Crystal  Space group  System  Theory  Remark  Result
ScInZr2B4  Cmmm  -  rMS-RPBEl  -  D(E) averaged from about 0.2 eV below to about 0.2 eV above EF 0.618 states/eV per atom
C28H22CuF12N8OP2  C2  -  r²SCAN+rVV10  -  average partial charge on copper by Bader partitioning 1.15 e; average partial charge on carbon by Bader partitioning 0.24 e; average partial charge on phosphorus by Bader partitioning 4.00 e; average partial charge on oxygen by Bader partitioning -1.23 e; average partial charge on nitrogen by Bader partitioning -0.99 e; average partial charge on hydrogen by Bader partitioning 0.15 e
HfSn2F8  C2/m  electrons in the conduction band  HSE06 + SOC  -  absolute Seebeck coefficient S(T = 300 K) at doping level N = 1e+18 cm⁻³ -648 μV K⁻¹; absolute Seebeck coefficient S(T = 300 K) at doping level N = 1e+19 cm⁻³ -450 μV K⁻¹; absolute Seebeck coefficient S(T = 300 K) at doping level N = 1e+20 cm⁻³ -254 μV K⁻¹; absolute Seebeck coefficient S(T = 300 K) at doping level N = 1e+21 cm⁻³ -77 μV K⁻¹
PbSrBiSbO6  F-43m  -  PBEsol  -  formation energy per atom -1.65 eV/atom
BaHfSb2O8  C2/m  +0.75% biaxial strain in the (001) plane  r2SCAN  -  E_strained − E_unstrained 0.423 meV per atom; mean biaxial stress (tension positive) 0.766 GPa
(001) Ta4WGeB2 surface  I4/mcm  -  r2SCAN  -  surface energy σ 2.68 J m-2
CrSi2-type HfSn2  -  -  r2SCAN  -  incompressibility 102 GPa
Ca3SiO  Pnma  -  HSE06 + SOC  -  electrical conductivity per relaxation time σ/τ of the undoped material at 600 K 0.013 ×10¹⁸ per Ω m s; electrical conductivity per relaxation time σ/τ of the undoped material at 900 K 0.18 ×10¹⁸ per Ω m s
RhCuSn4  I41/amd  -  r2SCAN  -  σ_abs/V for a small spherical nanoparticle in water at λ = 400–700 nm 13 μm²/μm³; σ_abs/V for a small spherical nanoparticle in water at λ = 700–1350 nm 4.1 μm²/μm³
Mg14FeVO16  Pmmm  -  r²SCAN+U  -  formation energy per atom -2.88 eV/atom
Zn2SnGeN4  Pmn21  -  r2SCAN  signs depend on the cell's orientation  nonlinear optical coefficient d31 3.95 pm/V; nonlinear optical coefficient d32 0.79 pm/V; nonlinear optical coefficient d33 0.57 pm/V
La5SnBi4  I4/m  -  r²SCAN+rVV10  -  imaginary part of the interband dielectric function at 0.5 eV 21; imaginary part of the interband dielectric function at 0.75 eV 15; imaginary part of the interband dielectric function at 1 eV 14; imaginary part of the interband dielectric function at 1.25 eV 11; imaginary part of the interband dielectric function at 1.5 eV 9.4; imaginary part of the interband dielectric function at 2 eV 8.8
Rb6AlAs3  P21/m  -  r²SCAN+rVV10  -  mean Bader basin volume V_Bader of Rb 29.3 Å3; mean Bader basin volume V_Bader of Al 12.3 Å3; mean Bader basin volume V_Bader of As 50.0 Å3
K2PdS2  Cmc21  -  r²SCAN+rVV10  doubtful  hole conductivity effective mass (directional harmonic mean) 1.554 m₀
AuBe5-type ZrNi5  F-43m  (110) surface, ending in half a plane of Ni over ZrNi3  r2SCAN  -  change in distance of the outermost Ni atoms from the slab midplane on relaxation -0.13 Å
Pb2ZnO2BrCl  Cm  -  r2SCAN  doubtful: it includes the strain energy of another functional's geometry  formation energy per atom -1.40 eV/atom
C12H12Br2CdN2O2  P-1  C vacancy (V_C), site 2i at 0.41 0.83 0.52  HSE06  -  donor level (1+/0) above Ev 0.05 eV; donor level (1+/0) below Ec 3.43 eV
InSnSb  P3m1  -  HSEsol+SOC  -  lowest optical phonon frequency at Γ (imaginary shown as negative) 82.44 cm⁻¹
MnGeF4  Pmn21  -  r²SCAN+U  -  mean Mn spin moment together with the spin it induces in its surroundings 5 μ_B
VMo2CrO6  R3  -  HSE06  -  volume 9.6 Å^3/atom
Cu2C2N2SeS  Pc  2 + 2 superlattice  PBEsol  -  formation energy per atom 0.23 eV/atom
strontium hexafluoroarsenate  I-42d  -  r2SCAN  -  shear modulus 1.8 GPa; Young's modulus 4.9 GPa; Poisson coefficient 0.38; density 2.98 g/cm^3; hydrostatic bulk modulus 6.7 GPa; universal anisotropy index (5G_V/GR + KV/KR − 6) 3.2
LiSbTe3O12  P2  -  r2SCAN  -  effective mass of electrons 0.46 m₀
ZnPtF6  R-3  Zn vacancy (V_Zn)  r²SCAN with HSE06 band edges  further charges may be stable  double acceptor level (1-/2-) above Ev 2.32 eV; double acceptor level (1-/2-) below Ec 2.04 eV